Computed values

Compound; Space group; Case; Theory; Result
tetragonal AuAlAt₄; I-4; -; r2SCAN shifted to the HSE06 gap + spin-orbit coupling; "theoretical onset above band gap 0.07 eV; onset of direct absorption at 10 per μm 2.51 eV; direct absorption at 589 nm 5.4 per μm; efficiency of an ideal solar cell 0.5 μm thick by direct absorption 30.1 %"
rhombohedral SnS₂; R-3m; Ga substituting for Sn, Wyckoff position 6c at (0, 0, 0.44); r2SCAN+rVV10 with HSE06 band edges; "transition level above valence band (0/-1) 0.69 eV; transition level below conduction band (0/-1) 1.57 eV"